Cs₂NbSeBr₅ [No. 107] by r²SCAN+rVV10 -> net moment 0.00 μB/formula unit
TlRuO₄ [No. 14] by r2SCAN -> M_tot per f.u. 0.00 μB
Li₂La₃AlTa₂O₁₂ [No. 142] by HSE06 -> total magnetic moment 0.00 μB per formula unit
Ho₂O₂Se [No. 164] by LAK (remark: other calculations of this phase find no net moment) -> total magnetic moment per formula unit 8.00 μB
Fe5Sb2 [Ibam] by r2SCAN -> magnetic moment 13.19 μB/formula unit
Fe₂MnAs₂O₁₀ [No. 70] by PBE+U (remark: another spin order may be lower) -> total spin moment 13.00 μB per formula unit
YCo₂B₂ [No. 139] by r2SCAN -> net magnetic moment 0.00 μB per formula unit
TlAu(CN)₄ [No. 12] by r2SCAN -> total spin moment 0.00 μB per formula unit
Fe₂Ni₈Pd [No. 12] by r2SCAN -> net magnetic moment 12.01 μB/formula unit
Hf₂TiFe₂Pd₂As₄ [No. 6] by r2SCAN -> magnetic moment per formula unit 4.10 μB
Ag₂BeGeS₄ [No. 82] by r²SCAN+rVV10 -> total magnetic moment 0.00 μB per formula unit
Rb₂Ti₂Se₅ [No. 12] by r²SCAN+rVV10 -> magnetic moment per formula unit 0.00 μB
Pt₃VSe₂Te₆ [No. 156] by r²SCAN+SOC (remark: another spin order may be lower) -> magnetic moment 1.49 μB/formula unit
AgI (silver iodide) [No. 131] by r2SCAN -> magnetic moment 0.00 μB/formula unit
Cs₃SbS₂F₄ [No. 1] by r²SCAN+rVV10 -> total magnetic moment per formula unit 0.00 μB
Cu(BF₄)F [No. 62] by r²SCAN+U+rVV10 -> net magnetic moment 0.00 μB per formula unit